DFT results

Crystal	Symmetry	Method	Remark	Magnetic moment [μB per formula unit]
SnMn2ThC	Cmcm, #63	r²SCAN	-	0.00
MgGe2Se5	P21	r2SCAN+rVV10	-	0.00
BiLaS3	P2_1/c, #14	r²SCAN	-	0.00
In3VO4Cl4	Fmm2, #42	LDA+U	another spin order may be lower	2.00
Co2PtNi2	R-3m	r2SCAN+rVV10	another spin order may be lower	5.44
RuSnBa2O6	Fm-3m, #225	PBEsol	other calculations of this phase find no net moment	2.19
Sc4Si3Te	Cmcm, #63	r2SCAN+rVV10	-	0.00
Hf2GeO6	P-1, #2	r²SCAN	-	0.00
WKF6	Imm2, #44	r2SCAN+U	the magnetic order is undecided	1.00
La4Sb3	I-43d, #220	PBEsol	-	0.00
LiScU2O8	C2/m	r²SCAN	-	0.00
chromium orthovanadate	Pna2_1, #33	r2SCAN+U	-	3.0